Calculated properties

crystal; space group; theory; remark; result
AlGaSb₂; P4̄m2; PET-OMAD-S (machine-learned potential); -; "cell volume V 115.3 Å³; number of formula units Z 1"
Ag8RhV7F48; R-3; r2SCANh; -; volume of the conventional unit cell (hexagonal axes, Z = 3) 2711 Å³
Bi₂Mn₂Eu; P3̄m1; SOGGA; not the ground state; "unit cell volume 132.6 Å³; number of atoms in the cell 5"
ZnV; Cmme; DFT-r2SCAN; -; "unit cell volume 107.9 Å³; number of formula units Z 4; volume per atom 13.49 Å³"
GdPt3B2; P6/mmm; DFT-r2SCAN; -; "cell volume 84.90 Å³; number of atoms in the cell 6; volume per atom 14.15 Å³"
MoCr2MnB4; Pmm2; DFT-r2SCAN; -; "unit cell volume (Z = 1) 71.36 Å³; volume per atom 8.920 Å³"
LiGaO2; P63/mmc; PBE+D4; -; volume of the unit cell (Z = 2) 88.28 Å³
Nb₆CN₂; P3̄1m; HISS+SOC; -; cell volume V (9 atoms) 119.9 Å³
LiHF₂; Pnnm; DFT-HSE06; -; "unit cell volume 64.48 Å³; number of atoms in the cell 8"
zinc-blende AlSb; -; r2SCAN+rVV10; -; "unit cell volume 233.5 Å³; number of atoms in the cell 8; volume per atom 29.19 Å³"
hcp Ru; -; MACE-MPA-0 (machine-learned potential); -; unit cell volume (2 atoms) 27.73 Å³
InLiC₁₂; P6/mmm; DFT-r2SCAN; doubtful: it relaxed to a cell whose proportions differ from the given one's by over 8%; "volume of the unit cell 163.5 Å³; number of atoms in the cell 14"